First-principles data

Sc7RhCl12 (R-3); r2SCAN; volume: 23.6 Å³/atom
Y4MgSe7 (Cm); r2SCAN+rVV10; computed least direct gap: 1.46 eV
La2Zn7In (P-4m2); r2SCAN; formation energy: -0.40 eV/atom
KAg2CeI6 (R-3); r2SCAN+U; nearest neighbours (Ag–I): 2.78 Å; nearest neighbours (Ce–I): 3.16 Å; nearest neighbours (K–I): 3.49 Å